[AM05] cubic niobium-three-tin: longitudinal sound velocity = 5.03 km/s, S-wave velocity VS = 2.06 km/s, θD = 264 K; vs observed: Debye temperature 228 K (0 K, calorimetric, sintered at 1700 C)
[r²SCAN+rVV10] 80.2SiO2-16.8B2O3-3P2O5 glass (mol%) (remark: a learned potential made the glass): longitudinal sound velocity = 5.11 km/s, transverse sound speed cT = 3.03 km/s